## CuAgO (Cmcm)
HSEsol results
cell volume: 162.8 Å³
number of formula units Z: 4

## BaMg5Bi4 (P-3m1)
r2SCAN results
unit-cell volume: 310.6 Å³
number of formula units Z: 1

## Cu2GaAlTe4 (I-4)
HSE06 results
volume of the conventional unit cell: 442.7 Å³
number of formula units Z: 2

## Ga2AlPAs2 (I-4m2)
PBEsol+D3(BJ) results
unit cell volume (12 atoms): 259.2 Å³

## Ba2ZrSnO6 (P4/mmm)
PBE results
conventional cell volume: 151.7 Å³
number of atoms in the cell: 10
volume per atom: 15.17 Å³

## B2 FeRh (Pm-3m)
SCAN results
conventional cell volume: 26.76 Å³
number of atoms in the cell: 2
volume per atom: 13.38 Å³

## Zn2PCl (P3m1)
PET-OMat-S (machine-learned potential) results
unit cell volume (4 atoms): 97.02 Å³
volume per atom: 24.25 Å³

## MgZnF4 (Cmmm)
SevenNet-0 (machine-learned potential) results
cell volume V (12 atoms): 141.3 Å³
volume per atom: 11.78 Å³

## Hf2CSb (P6_3/mmc)
AM05 results
volume of the unit cell (Z = 2): 134.7 Å³

## Y2NBi (P4/nmm)
PET-MAD-S 1.6 (machine-learned potential) results
unit-cell volume (8 atoms): 186.2 Å³

## MgNiAl3 (P4/mmm)
r2SCAN results
volume of the conventional unit cell (10 atoms): 152.5 Å³

## Au2Cu2SnBi (I4mm)
MS1 results
unit-cell volume: 223.4 Å³
number of atoms in the cell: 12
volume per atom: 18.61 Å³